Simulation summary

crystal & space group & case & method & computed band gap [eV] \\
\hline
Sn$_5$Ge$_2$Pb$_3$ & Imm2, #44 & - & hybrid DFT (HSE06) & 0.00 \\
RuTa$_5$ & Cmmm, #65 & shear strain of +1.5% between the [010] and [100] directions & DFT (LDA) & 0.00 \\
Ti$_3$S$_2$Se$_3$Te & P3m1, #156 & - & hybrid DFT (HSE06) & 0.00 \\
Al$_3$InSc$_4$N$_8$ & R3m, #160 & - & DFT (LDA) & 0.28 \\